DFT results

DFT (r2SCAN) run on amorphous Ta71Ni18Ti11 (remark: a learned potential made the glass; this method failed its lab check) finished: thermal conductivity at 100 K = 2.03 W m-1 K-1, thermal conductivity at 150 K = 2.87 W m-1 K-1, thermal conductivity at 200 K = 3.69 W m-1 K-1, thermal conductivity at 250 K = 4.51 W m-1 K-1, thermal conductivity at 400 K = 7.00 W m-1 K-1, thermal conductivity at 500 K = 8.68 W m-1 K-1